First-principles data

crystal & symmetry & method & remark & result \\
\hline
La$_{7}$Rh$_{3}$ & P6$_{3}$mc & r2SCAN & - & unit cell volume 588.1 Å³; number of formula units Z 2 \\
ThOTe (thorium oxytelluride) & P4/nmm & MS2 & - & unit cell volume 126.8 Å³; number of formula units Z 2 \\
LiRh$_{2}$B$_{2}$ & Fddd & r2SCAN & - & unit cell volume 538.4 Å³; number of atoms in the cell 40 \\
Ho$_{2}$Ni$_{3}$Ge$_{5}$ & Ibam & PBE & - & unit cell volume (40 atoms) 661.6 Å³; volume per atom 16.54 Å³ \\
Ac2Ga2Te & R-3m & rev-vdW-DF2 & - & unit cell volume (hexagonal axes) 456.9 Å³; number of formula units Z 3 \\
cubic tungstic oxide & - & AM05 & - & unit cell volume 55.24 Å³; number of atoms in the cell 4 \\
InGa3N4 & Pm & SevenNet-0 (machine-learned potential) & - & unit cell volume 101.9 Å³; number of formula units Z 1; volume per atom 12.74 Å³ \\
Sc$_{2}$Pt$_{2}$Al & C2/c & r2SCAN & - & unit cell volume (Z = 4) 365.4 Å³ \\
Na$_{2}$PdCl$_{6}$ (sodium hexachloropalladate) & R$\bar{3}$ & r2SCAN+rVV10 & - & unit cell volume (hexagonal axes) 617.0 Å³; number of atoms in the cell 27 \\
NaTbO$_{2}$ & I4$_{1}$/amd & r2SCAN & - & unit cell volume (16 atoms) 220.2 Å³ \\
Fe$_{6}$Co$_{2}$PdPtNi$_{6}$ & Fmm2 & EAM (force field) & - & unit cell volume 741.6 Å³; number of atoms in the cell 64 \\
Fr$_{2}$TlInCl$_{6}$ & Fm$\bar{3}$m & PBEsol+D3(BJ)-ATM+SOC & - & unit cell volume (40 atoms) 1275 Å³ \\
Zn4CdS5 & I-4m2 & PET-OMAD-S (machine-learned potential) & - & unit cell volume (20 atoms) 404.7 Å³ \\
WC (tungsten carbide) & I4$_{1}$md & r2SCAN & - & unit cell volume 83.28 Å³; number of formula units Z 4 \\
Cd$_{4}$HgSe$_{2}$Te$_{3}$ & R3m & Stillinger-Weber (force field) & - & unit cell volume (hexagonal axes) 940.3 Å³; number of formula units Z 3 \\
IrCo$_{2}$CuAl$_{4}$ & R$\bar{3}$m & HISS & doubtful: the cells may be in different spin or electronic states, so their differences needn't come from the stated change & unit cell volume (hexagonal axes, 24 atoms) 289.5 Å³ \\